First-principles data

At the SOGGA11 level, BaAu₃ (R-3m) shows a cell volume V (hexagonal axes, Z = 3) of 330.3 Å³ and a volume per atom of 27.52 Å³.
According to PET-OMat-S (machine-learned potential), Ti₄IrNi₃ (R-3m) has a cell volume V (hexagonal axes, Z = 3) of 334.8 Å³.
At the DFT-PBEsol level, Co₂FeSi (P4₂/mmc) shows a cell volume V of 170.1 Å³ and a number of atoms in the cell of 16.
At the PET-OMat-S (machine-learned potential) level, LaBi₂FeO₆ (R3) shows a cell volume V (hexagonal axes, Z = 3) of 461.6 Å³ and a volume per atom of 15.39 Å³.
According to PET-OMat-S (machine-learned potential), ordered AlP₀.₂₅Sb₀.₇₅ (R3m) has a cell volume V (hexagonal axes, 24 atoms) of 665.6 Å³.
At the r2SCAN+rVV10 level, HfTaMoSe₆ (P-1) shows a cell volume V of 832.0 Å³, a number of formula units Z of 4 and a volume per atom of 23.11 Å³.
At the r2SCAN+rVV10 level, Cs2CaMgF6 (Fm-3m) shows a cell volume V (40 atoms) of 640.4 Å³.
According to DFT (r2SCAN), Bi₂VO₅ (Cmc2₁) has a cell volume V (Z = 4) of 493.0 Å³.
According to DFT-PBE, rock-salt ZrC (Fm-3m) has a cell volume V (8 atoms) of 104.5 Å³ and a volume per atom of 13.06 Å³.
According to DFT (r2SCAN), HoCoO3 (Pnma) has a cell volume V of 202.4 Å³, a number of formula units Z of 4 and a volume per atom of 10.12 Å³.
At the PET-OMAD-S (machine-learned potential) level, LaRhP (P63/mmc) shows a cell volume V of 120.1 Å³ and a number of atoms in the cell of 6.
At the DFT (r2SCAN) level, Sr₂RuSnO₆ (I4/m) (remark: not the ground state) shows a cell volume V of 255.8 Å³ and a number of atoms in the cell of 20.
According to DFT (r2SCAN), K₂Cu₈S₇ (Imm2) has a cell volume V (34 atoms) of 608.6 Å³.
According to MACE-MPA-0 (machine-learned potential), ordered Hf₀.₅Ti₀.₅Se₂ (Pc) has a cell volume V (12 atoms) of 261.8 Å³.
According to SevenNet-l3i5 (machine-learned potential), HgTl₂PbCl₄ (C2/m) (remark: doubtful: it relaxed to a cell whose proportions differ from the given one's by over 8%) has a cell volume V of 558.1 Å³ and a number of atoms in the cell of 16.
According to DFT (r2SCAN), KAlSeTe (Cc) has a cell volume V (Z = 4) of 519.6 Å³.
At the DFT (r2SCAN) level, LaCo3O6 (C2/m) shows a cell volume V of 230.8 Å³, a number of formula units Z of 2 and a volume per atom of 11.54 Å³.
At the DFT (r2SCAN) level, CsVBr₆ (C2/m) shows a cell volume V of 578.0 Å³ and a number of atoms in the cell of 16.
According to DFT (r2SCAN), NaW₂O₆ (Fm-3m) has a cell volume V (Z = 4) of 450.4 Å³ and a volume per atom of 12.51 Å³.
According to r2SCAN+rVV10, CsHgCl₃ (P3₂21) has a cell volume V (Z = 3) of 462.3 Å³.
According to rVV10, YGaTe₃ (Cmc2₁) has a cell volume V (Z = 4) of 696.6 Å³ and a volume per atom of 34.83 Å³.
At the r2SCAN+SOC level, scandium monogermanide (ScGe) (Cmcm) shows a cell volume V of 152.4 Å³ and a number of formula units Z of 4.
According to SevenNet-0 (machine-learned potential), Li₂Al₂Si₃GeO₁₂ (P1) has a cell volume V of 205.9 Å³, a number of formula units Z of 1 and a volume per atom of 10.29 Å³.
At the MS0 level, LuZrF₆ (Fm-3m) shows a cell volume V (Z = 4) of 609.5 Å³.